First-principles data

- Li4Fe3TiO8 [C2/m]: r2SCAN+U cell volume (32 atoms) 295.0 Å³, volume per atom 9.220 Å³
- hexagonal SmZnSi [P6₃/mmc]: r2SCAN unit cell volume 122.9 Å³, number of formula units Z 2